At the r2SCAN level, In2N5Sc2Y (R3m, #160) shows a unit cell volume (hexagonal axes, 30 atoms) of 377.3 Å³.

At the HSE06 level, GeIn2O6Si (P-31c, #163) shows a unit cell volume of 279.4 Å³ and a number of formula units Z of 2.

According to r2SCAN, Cu2IrO5Sr2 (I4/mmm, #139) has a unit cell volume (Z = 16) of 2046 Å³.

According to r²SCAN+rVV10, Y5AsSe5 (C2/m) has a unit cell volume (Z = 2) of 565.6 Å³.

At the r2SCAN level, GaInN4SnZn (I-4, #82) shows a unit cell volume of 214.6 Å³, a number of formula units Z of 2 and a volume per atom of 13.41 Å³.

At the HSE06 level, ZrTiV10 (C2/m) shows a unit cell volume (24 atoms) of 341.7 Å³ and a volume per atom of 14.24 Å³.

According to PBEsol, Mg2PbSiP4 (I-4) has a unit cell volume (Z = 2) of 373.9 Å³.

At the r²SCAN+U level, Fe10O11 (P-1, #2) shows a unit cell volume (21 atoms) of 216.9 Å³.

At the PBEsol level, ordered PbZr0.5Ti0.5O3 (Amm2, #38) shows a unit cell volume (20 atoms) of 271.9 Å³.

At the r²SCAN+rVV10 level, CdO5Se2 (Pbcn, #60) shows a unit cell volume of 489.6 Å³ and a number of atoms in the cell of 32.

According to r2SCAN, CuFeInPd5 (P4/mmm, #123) has a unit cell volume of 118.0 Å³, a number of atoms in the cell of 8 and a volume per atom of 14.75 Å³.

At the rVV10 level, C18H14O2Se2 (P-1, #2) shows a unit cell volume (36 atoms) of 382.6 Å³.

At the r2SCAN level, Cu6NbTaTe8 (P-4m2, #115) shows a unit cell volume of 423.5 Å³ and a number of formula units Z of 1.

According to PET-MAD-S 1.6 (machine-learned potential), In4Te3S (Cmmm) has a unit cell volume of 1009 Å³, a number of formula units Z of 4 and a volume per atom of 31.54 Å³.

At the SevenNet-l3i5 (machine-learned potential) level, Al2BaO6Ti (R32, #155) shows a unit cell volume (hexagonal axes, 30 atoms) of 331.8 Å³.

At the r²SCAN+rVV10 level, Ca2RhBi2 (C2/m) shows a unit cell volume (20 atoms) of 531.8 Å³ and a volume per atom of 26.59 Å³.

According to r²SCAN+D4, W6PoSe6S5 (P31m) has a unit cell volume of 368.1 Å³ and a number of atoms in the cell of 18.

At the r²SCAN+U level, Ni23O24Ru (C2/m, #12) shows a unit cell volume (Z = 2) of 884.2 Å³ and a volume per atom of 9.210 Å³.

According to HSE06, B2HLiO5Zn (P1, #1) has a unit cell volume of 96.30 Å³, a number of formula units Z of 1 and a volume per atom of 9.630 Å³.

At the r2SCAN level, ClCuLaO7Ta2 (P4/mmm, #123) shows a unit cell volume of 176.4 Å³, a number of atoms in the cell of 12 and a volume per atom of 14.70 Å³.

At the LDA level, α-germanium nitride shows a unit cell volume of 340.8 Å³, a number of atoms in the cell of 28 and a volume per atom of 12.17 Å³.

At the r²SCAN+U level, FeLaMoO6 (C2/m, #12) shows a unit cell volume of 470.2 Å³ and a number of formula units Z of 4.

According to CHGNet 0.3.0 (machine-learned potential), Na (Im-3m) has a unit cell volume (2 atoms) of 74.64 Å³ and a volume per atom of 37.32 Å³.

According to MACE-MPA-0 (machine-learned potential), Al4NiSi2Y2 (I4/mmm, #139) has a unit cell volume (Z = 2) of 326.8 Å³ and a volume per atom of 18.16 Å³.